T2-MgAl2C2 (P-3m1), Li on Mg's site by hybrid DFT (HSE06) -> charge-state transition level (-/0) referenced to the VBM 0.02 eV, charge-state transition level (-/0) under the CBM 2.47 eV
SrInO2(NO2) (P21/c) by DFT (r2SCAN) -> calculated band-gap energy 2.2 eV
InPdPt (No. 11) by DFT (r2SCAN) -> mean imaginary part of the interband dielectric function from 800 to 2500 nm 19
Th3P4-type Hf3N4 by OFR2 -> elastic tensor component C33 455 GPa, elastic tensor component C44 133 GPa, elastic tensor component C66 133 GPa
Br4OsY4 (No. 15), temp. 300 K by r2SCAN+rVV10 -> median mean free path of heat carriers 25 nm, median v_g (heat carriers) 1.9 km s⁻¹, median relaxation time τ of the heat carriers 12 ps
SiP2O7 (P63/m) by DFT (r2SCAN) -> formation energy relative to the convex hull 6 meV atom⁻¹, cohesive energy of the solid 5.63 eV atom⁻¹, density 2.89 g cm⁻³; vs measured: SiP2O7 (AIII, monoclinic, P21/c): density 3.046 g/cm³ (single crystal, X-ray density, X-ray diffraction)
CoTe (P63/mmc) by DFT (r2SCAN) -> magnetic moment per atom 0.0 μB/atom
BaIrO5Sr2 (No. 71) by DFT (r2SCAN) -> bulk modulus B 123 GPa
HgINO3 (No. 62), neutral Cu_i, supercell of 48 atoms by EV93 -> net spin magnetisation per cell 1.011 μ_B, largest atomic spin magnetic moment 0.277 μ_B
GeSiTiW (No. 25) by r2SCAN+rVV10 -> N(E) within ~0.2 eV of E_F 0.367 states/eV per atom
Ca2MnIr4Si3 (P-4m2) by DFT (r2SCAN) -> modulus of elasticity in shear 64.1 GPa, Young's modulus (Y) 169 GPa, Poisson ratio (ν) 0.32, density 9.69 g cm⁻³, bulk modulus of elasticity 159 GPa, universal elastic anisotropy (A_U) 0.14
Al4Au4Y3 (No. 71) by DFT (r2SCAN) -> electronic DOS at the Fermi energy 0.48 per eV per atom
chalcopyrite CuInS2 (No. 122) by hybrid DFT (HSE06) -> calculated band-gap energy 1.2 eV; vs measured: band gap 1.55 eV (chalcopyrite)
glassy Si18.2La12B6.2O63.6 by r2SCAN+rVV10 (remark: a learned potential made the glass) -> electronic dielectric constant ε_el 2.89, ε(0) 10.4
monolayer PbI2 stacked on monolayer MoO3 by r2SCAN+rVV10 with HSE06 band edges (remark: unreliable, as it has next to no gap) -> conduction band offset (PbI2 relative to MoO3) 1.89 eV
Ca2RhIrGe2 (Ibam) by DFT (r2SCAN) -> principal component of the electric field gradient at the calcium site -1.02 ×10²¹ V/m², electric field gradient asymmetry η at the calcium nucleus 0.03, Ca quadrupolar coupling constant C_Q (absolute value) 1.01 MHz, highest ν_NQR(Ca) 0.216 MHz
WFe2Ni (I-4m2) by DFT (r2SCAN) -> avg. Bader vol. (W) 14.6 Å³, avg. Bader vol. (Fe) 11.1 Å³, avg. Bader vol. (Ni) 11.7 Å³
Ga3AlBSb5 (R3m) by PET-OMAD-S (machine-learned potential) -> lowest q = 0 optical phonon frequency ν_opt (minus sign if imaginary) 32.48 cm^-1
Ni5GaAl4 (P4/mmm) by DFT (r2SCAN) -> CIELAB lightness L* 67, colour parameter a* -3, CIELAB b* -12, chroma (C*_ab) 13
InBiS2 (P21/m), (100) surface, 12.5 Å film by hybrid DFT (HSE06) -> calculated band-gap energy 0.0 eV
V12AlGe3 (Pmmm) by DFT (r2SCAN) -> maximum integrated spin magnetization within an atomic sphere 0.77 μ_B, energy of the lowest competing magnetic order relative to the lowest altermagnetic order -2.4 meV per magnetic atom
2H epsilon-GaSe, Se(3d) photoemission peak, reference: 2H-NbSe2, in space group 194 by DFT (r2SCAN) -> binding energy relative to the valence band maximum 54.28 eV, core-level shift (CLS) 1.18 eV, initial-state contribution to the binding energy shift 0.52 eV, final-state part of the XPS binding energy shift 0.66 eV
NiSi2(111)/AlTaO4(010) by r2SCAN+rVV10 -> minimum distance across the interface d_min 1.80 Å, interface dipole (ID) 1.68 eV
rocksalt MgSe (No. 225) by HSE06+BSE -> n_BSE(589 nm) 2.773; vs measured: refractive index 2.48 (halite type, at 589 nm)
Ba2GaRh (No. 160) by r2SCAN+rVV10 -> principal component of the electric field gradient at the rhodium site 6.75 ×10²¹ V/m², electric field gradient asymmetry η at the rhodium nucleus 0.00, principal component of the electric field gradient at the gallium site 9.43 ×10²¹ V/m², electric field gradient asymmetry η at the gallium nucleus 0.00, Ga quadrupolar coupling constant C_Q (absolute value) 39.0 MHz, highest ν_NQR(Ga) 19.5 MHz
Ca4Pd5Sc (No. 123) by DFT (r2SCAN) -> absorption cross section per particle volume (C_abs/V) for a small sphere immersed in water, 400 to 700 nm 39 μm²/μm³, absorption cross section per particle volume (C_abs/V) for a small sphere immersed in water, 700 to 1350 nm 4.1 μm²/μm³
CuGdOSe (No. 129) by DFT (r2SCAN) -> electron effective mass 0.31 m_e
Al2BIr6 (No. 225) by PET-OMAD-S (machine-learned potential) -> G_H 105.8 GPa, aggregate Young's modulus Y (VRH) 281.4 GPa, elastic tensor component C11 397.4 GPa, elastic tensor component C12 213.6 GPa, elastic tensor component C44 116.3 GPa, Hill-averaged Poisson ratio 0.329
Cl8MoRbTl2 (No. 10) by r2SCAN+U+rVV10 -> principal component of the electric field gradient at the molybdenum site 1.90 ×10²¹ V/m², electric field gradient asymmetry η at the molybdenum nucleus 0.21, Mo quadrupolar coupling constant C_Q (absolute value) 1.01 MHz, highest ν_NQR(Mo) 0.300 MHz
Cu2YZr (No. 225) by rev-vdW-DF2 -> lowest q = 0 optical phonon frequency ν_opt (minus sign if imaginary) 92.85 cm^-1
Cu3WAsSe3 (Pma2) by DFT (r2SCAN) -> bulk modulus B 42 GPa
olivine-type Cl4Na2Zn by hybrid DFT (HSE06) -> calculated band-gap energy 6.1 eV